crystal	symmetry	case	functional	transition level above valence band (+2/+1) [eV]	transition level below conduction band (+2/+1) [eV]	transition level above valence band (+1/0) [eV]	transition level below conduction band (+1/0) [eV]
BeCd3Se4	P-43m	vanadium incorporated on the Cd sublattice	r2SCAN+rVV10 with HSE06 band edges	0.08	2.04	1.38	0.74